First-principles data

With r2SCAN meta-GGA, we obtain for Lu2RuB6 (space group Pbam) a ⟨q_Bader⟩(Lu) of 1.72 e, a ⟨q_Bader⟩(Ru) of -0.03 e and a ⟨q_Bader⟩(B) of -0.57 e.

Calculations on C6H7AuN4 (space group P-1) with r2SCAN+rVV10 shifted to the HSE06 gap yield a direct absorption onset at α = 1 μm⁻¹ of 4.76 eV, a calculated onset–gap separation (E_onset − E_gap) of 0.05 eV, a direct absorption onset at α = 10 μm⁻¹ of 4.93 eV, a direct absorption coefficient at 589 nm of 0.00 per μm and an ideal solar cell efficiency for a 0.5 μm thick absorber with direct absorption only of 0.0 %.

Calculations on Ca2SbBr (space group P4/mmm) with AM05 yield an E_f of -1.44 eV atom⁻¹.

Calculations on F5 Ge1 V1 (space group C2/c) with r2SCAN+U shifted to the HSE06 gap yield a refractive index along the b axis at 589 nm of 1.58, a refractive index n for 589 nm light polarised at 20° to the c axis of 1.67 and a refractive index at 589 nm in a direction 36° from the a axis of 1.69.

With r2SCAN+rVV10, we obtain for KTaO3(100) on Cu2HgGeS4(001) a work of separation of 0.568 J m⁻², a minimum distance across the interface d_min of 1.98 Å and an interfacial dipole energy of -2.62 eV.

Calculations on Ba2Mg15Ag2 (space group R-3m) with r2SCAN meta-GGA yield a DOS at E_F of 0.50 per eV per atom.

Calculations on the iron cobalt gold nitride FeCo2AuN (space group P4/mmm) with r2SCAN meta-GGA yield a PDOS(E_F) of iron 3d orbitals per eV per atom of Fe of 0.69, a PDOS(E_F) of cobalt 3d orbitals per eV per atom of Co of 0.79, a PDOS(E_F) of gold 5d orbitals per eV per atom of Au of 0.15 and a PDOS(E_F) of nitrogen 2p orbitals per eV per atom of N of 0.12.

Calculations on Rb2Pt3Te4 (space group Fmmm) with r2SCAN+rVV10 yield an E_f of -0.67 eV atom⁻¹.